{"formula": "La3Rh4Y", "sg": "Cm, #8", "xc": "DFT-r2SCAN", "density of states within about 0.4 eV of the Fermi energy [states/eV per atom]": 0.446, "largest normal-mode wavenumber at the simulation cell's Brillouin-zone center [cm-1]": 142.7, "energy of mixing ΔE_mix (reference states: LaRh and YRh, both in space group Cmcm) [meV/atom]": 8.284}
{"formula": "SrMgSi2P4", "sg": "I-4", "xc": "DFT-r2SCAN", "distance to the convex hull [meV/atom]": 85, "cohesive energy (E_coh) [eV per atom]": 3.90, "theoretical density [g/cm3]": 2.80}
{"formula": "BiLi3MnO6", "sg": "C2, #5", "xc": "r2SCAN+U", "electric field gradient (EFG) Vzz at bismuth nuclei [×10²¹ V/m²]": 16.9, "EFG asymmetry parameter η at the Bi site": 0.18, "magnitude of e²qQ/h at the Bi site [MHz]": 172, "highest Bi NQR frequency [MHz]": 28.6, "electric field gradient (EFG) Vzz at manganese nuclei [×10²¹ V/m²]": 1.45, "EFG asymmetry parameter η at the Mn site": 0.18}
{"formula": "rock-salt holmium monosulfide (110) surface", "case": "terminated by half a plane of HoS, with HoS beneath", "xc": "DFT-r2SCAN", "direction-averaged surface stress (tensile positive) [N/m]": 1.3}
{"formula": "Al2In2Sr3", "sg": "Immm, #71", "xc": "DFT-r2SCAN", "Drude plasma frequency [eV]": 2.75, "root mean square (RMS) electron velocity on the Fermi surface [×10⁵ m/s]": 3.96, "λ × ρ0 [×10⁻¹⁶ Ω m²]": 27.9, "smallest intraband plasma frequency [eV]": 1.51, "ħω_p (max) [eV]": 3.74, "figure of merit ρλ along the optimal transport axis [×10⁻¹⁶ Ω m²]": 16.3}
{"formula": "Ba2Bi2Cd (100) surface", "sg": "Cmc21, #36", "case": "10.0 Å slab", "xc": "DFT-r2SCAN", "surface EA [eV]": 2.99}
{"formula": "Mg3O7Sn2", "sg": "Cmc21, #36", "case": "mobile electrons", "xc": "HSE06+SOC", "S at carrier concentration 1e+18 cm⁻³ and T = 600 K [uV/K]": -438, "S at carrier concentration 1e+19 cm⁻³ and T = 600 K [uV/K]": -246, "S at carrier concentration 1e+20 cm⁻³ and T = 600 K [uV/K]": -89}
{"formula": "InGaZnO4", "sg": "P2/m", "case": "Si on Ga's site next to a vacancy of O, an ordered alloy", "xc": "DFT-r2SCAN", "charge-state transition level (+3/+1) referenced to the VBM [eV]": 1.20}
{"formula": "Cs2SiF6", "sg": "Fm-3m", "case": "holes", "xc": "r2SCAN+SOC", "remark": "The holes are so heavy that they may hop rather than move in bands, which the calculation assumes", "maximum PF/τ at room temperature [×10¹⁰ W/(m K² s)]": 0.93, "maximum PF/τ at 600 K [×10¹⁰ W/(m K² s)]": 0.55, "maximum PF/τ at 900 K [×10¹⁰ W/(m K² s)]": 0.42}
{"formula": "AsBa2GaTe5", "sg": "Cmc21, #36", "xc": "r2SCAN+rVV10", "mean Bader charge on barium atoms [e]": 1.39, "mean Bader charge on gallium atoms [e]": 0.69, "mean Bader charge on arsenic atoms [e]": 0.29, "mean Bader charge on tellurium atoms [e]": -0.75}
{"formula": "Fm-3m Ar(110) on F-43m BeSe(110)", "xc": "r2SCAN+rVV10 with HSE06 band edges", "valence band step from BeSe to Ar [eV]": -4.72, "conduction band step from BeSe to Ar [eV]": 2.35}
{"formula": "Zr2TaNbGe2", "sg": "Immm", "xc": "DFT-r2SCAN", "elastic constant C11 [GPa]": 209, "elastic constant C12 [GPa]": 166, "elastic constant C13 [GPa]": 80.5, "elastic constant C22 [GPa]": 206, "elastic constant C23 [GPa]": 86.6, "elastic constant C33 [GPa]": 311}